monoclinic tantalum(IV) telluride (space group C2/m, no. 12) by rev-vdW-DF2 -> unit cell volume 474.6 Å³, number of formula units Z 6
Mg3ZnGe2O8 (space group R-3m) by HSE06 -> unit cell volume (hexagonal axes) 424.4 Å³, number of formula units Z 3
Sb2NiCS2 (space group Cm) by PBEsol -> cell volume V 216.6 Å³, number of formula units Z 2
Pd2Pb2As (space group Cmc21) by r²SCAN+rVV10 -> cell volume V (20 atoms) 432.4 Å³
Al4MgZnO8 (space group F-43m) by MACE-MPA-0 (machine-learned potential) -> unit cell volume (56 atoms) 545.1 Å³
ordered In0.2Sc0.8N (space group R-3m, no. 166) by r²SCAN -> unit cell volume (hexagonal axes, 30 atoms) 351.4 Å³, volume per atom 11.71 Å³
Mn2SiO5 (space group Pnnm, no. 58) by r²SCAN -> cell volume (32 atoms) 385.3 Å³, volume per atom 12.04 Å³
spinel trihafnium tetranitride by r²SCAN -> unit cell volume (56 atoms) 739.3 Å³, volume per atom 13.20 Å³
Ca4Pd2N (space group I4/mmm) by r²SCAN -> unit-cell volume 326.3 Å³, number of formula units Z 2
SnSi5C6 (space group Pmm2, no. 25) by r²SCAN -> volume of the unit cell (Z = 1) 133.8 Å³, volume per atom 11.15 Å³
CaPu3Br8 (space group R-3m, no. 166) by r²SCAN+rVV10 -> unit cell volume (hexagonal axes, 36 atoms) 1208 Å³
Hf2TaNbC4 (space group Pmm2, no. 25) by PBEsol -> unit cell volume 92.38 Å³, number of atoms in the cell 8, volume per atom 11.55 Å³
BaSrZnO2Br2 (space group Cm, no. 8) by MACE-MPA-0 (machine-learned potential) -> unit cell volume (Z = 2) 340.4 Å³, volume per atom 24.32 Å³
Ge3SSe2 (space group Immm, no. 71) by PET-MAD-S 1.6 (machine-learned potential) -> unit cell volume 259.1 Å³, number of formula units Z 2
PtNiZn3 (space group C2/c, no. 15) by r²SCAN+rVV10 -> cell volume V 259.3 Å³, number of formula units Z 4
Mn3Fe3Ni4 (space group P4/mmm, no. 123) by PBEsol (remark: doubtful) -> unit-cell volume (Z = 1) 105.4 Å³
ZrO2 (space group P3121) by PBE -> unit-cell volume 230.3 Å³, number of atoms in the cell 9
U3Ir3Sb4 (space group I-43d, no. 220) by r²SCAN -> unit-cell volume (Z = 4) 908.0 Å³, volume per atom 22.70 Å³
Sb5O7I (space group P21/c) by RPBE (remark: it relaxed far from the starting structure) -> volume of the conventional unit cell 1360 Å³, number of formula units Z 4
CdI2-type magnesium diiodide by PBE0 -> unit cell volume 116.5 Å³, number of formula units Z 1
B37N35 (space group Cm) by r²SCAN -> cell volume (Z = 2) 1344 Å³, volume per atom 9.330 Å³
Cd4S3Te (space group Cm, no. 8) by PET-OMAD-S (machine-learned potential) -> cell volume V 430.5 Å³, number of formula units Z 2
In2GaSe3 (space group P-3m1) by PBEsol -> unit cell volume (6 atoms) 138.2 Å³, volume per atom 23.03 Å³
HfNbC2 (space group R-3m, no. 166) by r²SCAN -> unit cell volume (hexagonal axes, Z = 6) 283.5 Å³